First-principles data

- SrNb2O6 in P-31m: r²SCAN magnetic moment per formula unit 0.00 μB